Calculated properties

Formula & Space group & Method & Remark & Unit cell volume (24 atoms) [Å³] \\
\hline
Ti5Cr3C2N2 & C2 & r2SCAN meta-GGA & doubtful & 293.5 \\